Task: estimate the MACE-MPA-0 (machine-learned potential) result for Ag2TaSbO6 (R-3).
Answer: volume of the conventional unit cell (hexagonal axes, 30 atoms) 375.7 Å³

Q: What does DFT (PBEsol) give for cubic Sr3CdO4 (Pm-3m)?
A: The volume of the conventional unit cell is 127.6 Å³ and the number of atoms in the cell is 8.

Task: estimate the RPBE result for monoclinic SnGe3Se4 (Cm).
Answer: volume of the conventional unit cell 423.7 Å³ and number of formula units Z 2

Q: What does optPBE-vdW give for orthorhombic LiAgCu4Ga2S8 (Amm2)?
A: The volume of the conventional unit cell is 630.2 Å³ and the number of atoms in the cell is 32.

Task: estimate the DFT (PBEsol) result for rhombohedral KScTe2 (R-3m).
Answer: volume of the conventional unit cell (hexagonal axes) 374.1 Å³, number of formula units Z 3 and volume per atom 31.18 Å³

Q: What does PET-OMat-S (machine-learned potential) give for hexagonal Ti4AuSiN2 (P-6m2)?
A: The volume of the conventional unit cell (Z = 1) is 103.9 Å³.

Task: estimate the r2SCAN meta-GGA result for rhombohedral ScZr3C2 (R-3m).
Answer: volume of the conventional unit cell (hexagonal axes, 36 atoms) 627.5 Å³ and volume per atom 17.43 Å³

Q: What does r2SCAN meta-GGA give for LiBS2 (Pna21)?
A: The volume of the conventional unit cell is 238.6 Å³, the number of atoms in the cell is 16 and the volume per atom is 14.91 Å³.